Simulation summary

According to strained cells' stresses (r2SCAN+rVV10), Be3N2 [P63/mmc] (temperature: 300, bands: hse06, carriers: electrons, doping: 19) has a longitudinal modulus C_L as entered in AMSET of 478 GPa.